Simulation summary

rev-vdW-DF2 predicts that ZrTaAlC [Cm] (remark: doubtful: it includes the strain energy of another functional's geometry) has an energy of mixing from Zr2AlC and Ta2AlC in the R3m structure of -1.783 meV/atom.